DFT results

When Fe4NiLa5O15 [No. 12] is calculated with r2SCAN+U, the lanthanum 5d occupation number per atom is 1.1, the EF-referenced center of mass of the occupied La 5d partial DOS is -3.14 eV, the lanthanum 4f occupation number per atom is 0.2, the EF-referenced center of mass of the occupied La 4f partial DOS is -2.28 eV, the nickel 3d occupation number per atom is 8.1 and the EF-referenced center of mass of the occupied Ni 3d partial DOS is -3.07 eV. We ran r2SCAN+U on FeSiP3O11 [No. 167] and found that its oxygen 2p occupation number per atom is 5.1 and its oxygen 2p band centre (filled states only, valence band top at zero) is -3.04 eV. We ran r2SCAN on La2ScSn [P4/mmm] and found that its lanthanum 5d occupation number per atom is 2.5, its EF-referenced center of mass of the occupied La 5d partial DOS is -1.40 eV, its lanthanum 4f occupation number per atom is 0.2, its EF-referenced center of mass of the occupied La 4f partial DOS is -0.88 eV, its scandium 3d occupation number per atom is 1.6 and its EF-referenced center of mass of the occupied Sc 3d partial DOS is -0.89 eV. When Na3CmF8 [I4/mmm] is calculated with r2SCAN, the Cm 6d PDOS per atom integrated over occupied states is 1.2, the mean energy of the occupied curium 6d states measured from EF is -3.00 eV, the Cm 5f PDOS per atom integrated over occupied states is 6.5, the mean energy of the occupied curium 5f states measured from EF is -1.94 eV, the fluorine 2p occupation number per atom is 5.5 and the EF-referenced center of mass of the occupied F 2p partial DOS is -1.85 eV.